Simulation summary

Q: What does PET-OMat-S (machine-learned potential) give for Pb₅Si₄C₃ [Pm]?
A: The conventional cell volume (Z = 1) is 289.3 Å³ and the volume per atom is 24.11 Å³.

Q: What does vdW-DF2 give for Pt₃Rh [I4/mmm]?
A: The unit cell volume is 134.8 Å³, the number of atoms in the cell is 8 and the volume per atom is 16.85 Å³.

Task: estimate the GGA-PBEsol result for Zr₂SrBaO₆ [P4/mmm].
Answer: cell volume V 144.2 Å³ and number of formula units Z 1

Task: estimate the r²SCAN result for Ru5Al4Sn [P4/mmm].
Answer: unit cell volume 138.8 Å³ and number of atoms in the cell 10

Task: estimate the r²SCAN result for Sc₂Zn₃N₄ [P6₃/mmc].
Answer: cell volume 204.8 Å³, number of formula units Z 2 and volume per atom 11.38 Å³

Task: estimate the MACE-MPA-0+D3(BJ) (machine-learned potential) result for InScYN₃ [Imm2].
Answer: unit cell volume 153.2 Å³ and number of formula units Z 2

Task: estimate the HSE result for ScSbO₄ [C2/m].
Answer: unit cell volume (Z = 4) 327.1 Å³

Task: estimate the GGA-PBEsol result for strontium titanium trioxide [P4mm].
Answer: unit cell volume 59.08 Å³ and number of formula units Z 1

Task: estimate the SevenNet-l3i5 (machine-learned potential) result for Cu₃InO₂ [Pmma].
Answer: conventional cell volume 183.2 Å³ and number of atoms in the cell 12

Task: estimate the GGA-PBEsol result for GaCu₂Ta [Fm-3m].
Answer: volume of the unit cell (16 atoms) 218.9 Å³ and volume per atom 13.68 Å³

Task: estimate the LDA result for WMoS3Te [P3m1].
Answer: unit-cell volume 111.0 Å³ and number of formula units Z 1

Q: What does GGA-PBEsol give for lutetium dodecaboride [Fm-3m]?
A: The unit-cell volume (Z = 4) is 407.6 Å³.